Simulation summary

Q: What does Boltzmann equation in PET-MAD, on a structure that the potential relaxed and DFT didn't give for cadmium diarsenide (CdAs2) (space group #98) (temperature: 300, grain: 50)?
A: The mean LTC in 50 nm grains at 300 K from Boltzmann transport calculations using a machine-learned force field is 1.69 W/m-K.